Simulation summary

At the r2SCAN+rVV10 level, C16H10O10Zn2 (space group P-1) shows a hole band mass in a direction inclined at 2° to [100] of 1.6 m_0 and a hole effective mass mh* at 3° from [010] of 14 m_0. According to r2SCAN, Al3Si2O7(OH)3 (space group P-1) has an effective mass of holes in a direction inclined at 18° to [110] of 2.8 m_0, an effective mass of holes in a direction inclined at 12° to [1−11] of 4.8 m_0 and an effective mass of holes in a direction inclined at 14° to [10−1] of 11 m_0. At the r2SCAN level, RaTi(BO3)2 (space group R-3m) shows a hole eff. mass (ab plane) of 1.2 m_0 and a hole eff. mass (c direction) of 9.8 m_0. According to r2SCAN+rVV10, C16H12Cl2OS (space group P21) has a b-axis hole mass mh,b of 1.8 m_0 and a hole eff. mass (c direction) of 2.0 m_0. According to r2SCAN+rVV10, Ca2SBr2 (space group R-3m) has a hole eff. mass (ab plane) of 2.1 m_0 and a hole eff. mass (c direction) of 0.64 m_0. At the r2SCAN level, Cu3OF5 (space group Pc) shows a b-axis hole mass mh,b of 7.1 m_0, a hole band mass in a direction inclined at 4° to [100] of 10 m_0 and a m* of holes at 4° from the normal to (001) of 32 m_0. At the r2SCAN level, Sr4HfO6 (space group R-3c) shows a hole eff. mass (ab plane) of 5.3 m_0 and a hole eff. mass (c direction) of 5.4 m_0. At the r2SCAN+U level, TlBa2Cr2F11 (space group I4/mmm) shows a hole eff. mass (ab plane) of 30 m_0.